Task: estimate the r2SCAN+rVV10 result for monolayer WSe2 on TiN(100).
Answer: unrelaxed work of separation W_sep 0.749 J/m^2, interlayer distance 2.941 angstrom, contact work function 2.808 eV and E_vac(with sheet) − E_vac(without sheet) 0.891 eV